GGA-PBEsol gives YSc2AlN4 (space group I-4m2) a cell volume (Z = 2) of 183.8 Å³ and a volume per atom of 11.49 Å³.
DFT-LDA gives rock salt ScS (space group Fm-3m, #225) a cell volume (Z = 4) of 132.7 Å³.
r²SCAN predicts that IrLi2TeSe5 (space group P1, #1) has a cell volume (Z = 1) of 213.6 Å³.
DFT-LDA predicts that BiNi3 (space group Pm-3m, #221) has a cell volume (4 atoms) of 52.40 Å³ and a volume per atom of 13.10 Å³.
r²SCAN gives Ga2ZnSiN4 (space group I-42m, #121) a cell volume (16 atoms) of 173.0 Å³.
r²SCAN+U gives MnZnF6 (space group R-3, #148) a cell volume (hexagonal axes) of 280.6 Å³ and a number of atoms in the cell of 24.
r²SCAN predicts that Au3Ge2Sb2 (space group C2/m, #12) has a cell volume of 318.8 Å³ and a number of formula units Z of 2.
r²SCAN+rVV10 predicts that AuI (space group P42/ncm, #138) has a cell volume of 258.0 Å³ and a number of atoms in the cell of 8.
r²SCAN gives Nb2Zr3Si3C (space group P63/mcm, #193) a cell volume of 289.1 Å³ and a number of atoms in the cell of 18.
r²SCAN+rVV10 predicts that NaAsF4 (space group P21/c, #14) has a cell volume (Z = 4) of 350.4 Å³ and a volume per atom of 14.60 Å³.
DFT-LDA predicts that Al3PAsSb (space group Imm2, #44) has a cell volume (Z = 2) of 280.7 Å³.
PET-OMAD-S (machine-learned potential) predicts that LiBC (space group P-6m2, #187) has a cell volume (Z = 1) of 22.55 Å³ and a volume per atom of 7.518 Å³.